Simulation summary

| Crystal | Space group | System | Theory | Remark | Result |
|---|---|---|---|---|---|
| Pd₂SSc₆ | P2₁/c, #14 | - | r2SCAN | - | net magnetization 0.17 Bohr magnetons per atom |
| AlCu₇ | Fm3̄m, #225 | - | PET-OMat-S (machine-learned potential) | without LO-TO splitting | maximum zone-center phonon frequency (no LO-TO splitting) 297 cm-1 |
| C₁₈H₂₀N₂O₆S₂ | C2, #5 | - | r2SCAN+rVV10 | - | mean Bader atomic volume of carbon 7.6 Å^3; mean Bader atomic volume of hydrogen 5.4 Å^3; mean Bader atomic volume of oxygen 16.8 Å^3; mean Bader atomic volume of nitrogen 10.8 Å^3; mean Bader atomic volume of sulfur 27.5 Å^3 |
| AlC₂PV₄ | P6̄m2, #187 | - | HSE06 | - | calculated band gap 0.00 eV |
| ordered Mg₀.₄Cd₀.₆S₀.₈Te₀.₂ | R3m, #160 | - | MACE-MPA-0 (machine-learned potential) | - | lowest optical phonon frequency at Γ (imaginary shown as negative) 27.14 cm-1 |
| LaFe2Si | R-3m | (11-20) surface, 6.1 Å film | PBEsol+DMFT | - | maximum long-time d-shell magnetic moment in the paramagnetic phase 1.847 μ_B; largest unscreened (instantaneous) d-shell local moment 2.348 μ_B; ratio of the quasiparticle effective mass to the band mass 3.618 |
| AuSSb₃ | P2₁/m, #11 | - | r2SCAN+rVV10 | - | interband part of Im ε(ω) at a photon energy of 3 eV 14; interband part of Im ε(ω) at a photon energy of 5 eV 5.1 |
| WGe | P4/nmm | - | HSE06 | - | mean atomic volume 15.1 A^3/atom |
| AcLi₂Te₄Y | P2/m, #10 | - | r2SCAN+rVV10 | - | yttrium electric field gradient (Vzz) -0.98 ×10²¹ V/m²; asymmetry parameter of the electric field gradient at Y 0.51; actinium electric field gradient (Vzz) -3.78 ×10²¹ V/m²; asymmetry parameter of the electric field gradient at Ac 0.86 |
| Mo₃Si/InAs(110) contact | - | - | r2SCAN | - | interfacial energy per unit area (γ_int) 1.72 J/m² |
| ilmenite AgBiO₃ | - | - | r2SCAN | - | αs (opaque sample) 75 %; T_vis of a 10 nm film 61 %; width of the hyperbolic region 0.00 eV; mean imaginary part of the interband dielectric function from 800 to 2500 nm 5.4 |
| Nb₂Si₆Ta | P1, #1 | - | r2SCAN | - | crystallographic density Dx 6.808 g cm⁻³; average nearest-neighbor distance 2.571 angstrom; cell length a 4.788 angstrom; lattice parameter b 8.132 angstrom; c 8.133 angstrom |
| Ba₂Cu₂FeO₆ | C2/m, #12 | - | r2SCAN+U | - | magnetisation μ0M 0.15 T; spin polarization of the density of states at the Fermi level 100 % |
| zinc-blende AlAs | F-43m | Si on Al's site, in the growth that favours it most | r2SCAN with HSE06 band edges | further charges may be stable | energy of formation for net charge +1 with the electron chemical potential at the VBM -0.72 eV; energy of formation for net charge -1 with the electron chemical potential at the VBM 3.56 eV |
| CNbSnZr | P3̄m1, #164 | - | PBEsol | - | calculated band gap 0.00 eV |
| Al₆Cu₃Sr₂(101̄0) surface | P6̄2m, #189 | 20.1 Å film | r2SCAN+D3(BJ)-ATM | doubtful | average DOS within approximately ±0.2 eV of the Fermi level 0.319 states/eV per atom |
| Br₃C₂Ce₂I₂Sm₂ | C2/m, #12 | - | r2SCAN+rVV10 | - | mean atomic volume 28.4 A^3/atom |
| B₂KO₅TlZn | P1̄, #2 | - | r2SCAN | - | E_form -2.08 eV/atom |
| Ga₃NbTi₅ | P6₃/mcm, #193 | - | r2SCAN | - | (ρλ)_max (worst transport axis) 53.3 ×10⁻¹⁶ Ω m²; spin polarization of the current 3 % |
| BaCoSn₃ | I4mm, #107 | - | r2SCAN | - | bulk modulus B 55 GPa |
| Br₄HgIn₄ | C2/m, #12 | - | r2SCAN+rVV10 shifted to the HSE06 gap | - | refractive index n (λ → ∞) 2.81; ion-clamped dielectric constant 7.89; refractive index at 589 nm 3.62; optical birefringence (λ → ∞) 0.533; optical birefringence at 589 nm 1.600; direct absorption onset at α = 1 μm⁻¹ 1.62 eV |
| hexagonal F₃MgRb | - | rubidium-site vacancy, site 4f at 1/3 2/3 0.1, in the growth that favours it most | r2SCAN with HSE06 band edges | further charges may be stable | formation energy for EF in the middle of the band gap -1.09 eV |
| Hf₂N₂Ti | C2/m, #12 | Cu at infinite dilution | r2SCAN | it replaces Ti | dissolution energy at saturation 2.12 eV; relaxation volume ΔV_rel -1.2 Å³ per solute atom |
| C14H8Cl2 | P-1 | - | r2SCAN+rVV10 | - | bulk modulus B 13 GPa |